Computed values

CaF2(111)/ZrCl2(0001) heterojunction
functional: r2SCAN+rVV10 with HSE06 band edges
valence offset (film less substrate): -4.95 eV
conduction offset (film less substrate): 3.18 eV